First-principles data

Q: What does EAM (force field) give for tetragonal Zr2Co (I4/mcm) (remark: doubtful: it relaxed to a cell whose proportions differ from the given one's by over 8%)?
A: The volume of the conventional unit cell (Z = 4) is 217.8 Å³.

Task: estimate the optPBE-vdW result for monoclinic Ca4Ir2PdPtZn2 (Cm).
Answer: unit cell volume 422.6 Å³ and number of formula units Z 2